Computed values

monoclinic potassium tetratitanate (K2Ti4O9) [C2/m]
functional: r2SCAN+rVV10
net magnetic moment: 0.00 μB/formula unit

tetragonal SrFe2Al2O6 [I4cm]
functional: PBE+U
total magnetic moment: 0.00 μB/formula unit

tetragonal Cr2MnP [I-42m]
functional: DFT-PBE
magnetic moment per formula unit: 0.00 μB

orthorhombic Ca2AuSi2 [Immm]
functional: DFT-r2SCAN
net moment: 0.00 μB/formula unit

rhombohedral Co5Al4Si6 [R-3m]
functional: DFT-r2SCAN
total magnetic moment per formula unit: 0.00 μB

tetragonal strontium monotelluride (SrTe) [P4/nmm]
functional: r2SCAN+rVV10
magnetic moment per formula unit: 0.00 μB

trigonal Nb4BCS2 [P-3m1]
functional: DFT-r2SCAN
total spin moment per formula unit: 0.00 μB

Sr2LuNbO6 double perovskite
functional: DFT-r2SCAN
total spin moment: 0.00 μB per formula unit

rhombohedral Sr2MnBr6 [R-3]
functional: vdW-DF-C09
remark: another spin order may be lower
magnetic moment: 5.00 μB/formula unit

LuInO3 [R3c]
functional: DFT-r2SCAN
magnetic moment: 0.00 μB per formula unit

rhombohedral K3Tl3As2 [R32]
functional: r2SCAN+rVV10
magnetic moment: 0.00 μB per formula unit

AgCuZnGeTe4 [I-4]
functional: DFT-r2SCAN
net magnetisation: 0.00 μB per formula unit